crystal & symmetry & theory & result \\
\hline
wurtz-stannite Cu$_2$HgSiS$_4$ & - & r²SCAN+rVV10 & modulus of rigidity 30 GPa; E 80 GPa \\
Ti$_7$Ta$_2$O$_7$N$_2$ & Amm2 & r²SCAN & modulus of rigidity 154 GPa; E 383 GPa \\
intermetallic Mg$_3$RhIn & Cmcm & r²SCAN & modulus of rigidity 28.5 GPa; E 75.4 GPa; Poisson's ratio 0.32; density 4.95 g cm⁻³; bulk modulus 69.5 GPa; A^U 1.4 \\
cubic Na3PSe4 & I-43m & r²SCAN & modulus of rigidity 6.4 GPa; E 17.6 GPa; Poisson's ratio 0.37; density 3.54 g cm⁻³; bulk modulus 23.3 GPa; A^U 2.1 \\
intermetallic VIr$_5$ & Cmmm & r²SCAN & modulus of rigidity 224 GPa; E 555 GPa; Poisson's ratio 0.24; density 20.1 g cm⁻³; bulk modulus 355 GPa; A^U 0.26 \\
lanthanum iridium germanide (LaIr$_2$Ge$_2$) & P4/nmm & r²SCAN+rVV10 & modulus of rigidity 60 GPa; E 161 GPa \\
intermetallic ScHfFe$_4$ & F-43m & r²SCAN & modulus of rigidity 85.1 GPa; E 212 GPa; Poisson's ratio 0.24; density 8.54 g cm⁻³; bulk modulus 138 GPa; A^U 0.12 \\
calcium iron cobalt carbide (CaFeCoC$_2$) & I-4m2 & r²SCAN & modulus of rigidity 79.2 GPa; E 201 GPa; Poisson's ratio 0.27; density 5.17 g cm⁻³; bulk modulus 136 GPa; A^U 2.9 \\
FeNi6Pt5 & Immm & r²SCAN & modulus of rigidity 86.3 GPa; E 230 GPa; Poisson's ratio 0.33; density 14.9 g cm⁻³; bulk modulus 225 GPa; A^U 0.54 \\
actinium plutonium oxide (Ac$_2$PuO$_6$) & Pnnm & r²SCAN & modulus of rigidity 18 GPa; E 50 GPa \\
cadmium zinc oxide (CdZn$_4$O$_5$) & I-4m2 & r²SCAN & modulus of rigidity 33 GPa; E 91 GPa \\
potassium manganese telluride (KMnTe$_2$) & I-4m2 & r²SCAN+rVV10 & modulus of rigidity 8.9 GPa; E 23.9 GPa; Poisson's ratio 0.35; density 4.43 g cm⁻³; bulk modulus 25.9 GPa; A^U 2.0 \\